* L12 Ni₃Au: DFT (r2SCAN) unit cell volume 49.70 Å³, number of formula units Z 1
* Ni2AgS4 (P2/m): DFT (r2SCAN) unit cell volume (Z = 2) 238.8 Å³